| Formula | Symmetry | Functional | Result |
|---|---|---|---|
| tetragonal Nb5AlSn2 | No. 140 | PET-OMat-S (machine-learned potential) | conventional cell volume 602.2 Å³; number of formula units Z 4 |
| tetragonal ZrVNbSb | No. 139 | SOGGA | conventional cell volume 289.9 Å³; number of formula units Z 4 |
| Pb2AsF | Pmmn | rev-vdW-DF2 | cell volume V 202.5 Å³; number of atoms in the cell 8 |
| orthorhombic C16H8Se3 | No. 19 | r²SCAN+D3(BJ) | cell volume 1264 Å³; number of formula units Z 4 |
| rhombohedral Bi2S3 | No. 166 | rev-vdW-DF2 | volume of the unit cell (hexagonal axes) 396.3 Å³; number of atoms in the cell 15 |
| orthorhombic MgAl4SiP6 | No. 24 | r2SCAN meta-GGA | cell volume (48 atoms) 987.8 Å³ |
| Sb8Se9S3 | P-1 | HSE06+D3 | unit-cell volume 1005 Å³; number of atoms in the cell 40 |
| monoclinic La2Yb2Te5 | No. 12 | r²SCAN+rVV10 | cell volume V 645.8 Å³; number of atoms in the cell 18 |
| orthorhombic KNaCa2F2Br4 | No. 38 | r2SCAN meta-GGA | cell volume V 547.1 Å³; number of formula units Z 2 |
| rhombohedral Ni3Ga2SbO8 | No. 166 | r2SCAN meta-GGA | unit cell volume (hexagonal axes) 454.0 Å³; number of atoms in the cell 42; volume per atom 10.81 Å³ |
| A15 Mo3Si | No. 223 | LAK | unit cell volume 120.1 Å³; number of atoms in the cell 8 |
| monoclinic Pd3S4Cl2 | No. 12 | r²SCAN+rVV10 | unit cell volume (Z = 2) 363.8 Å³ |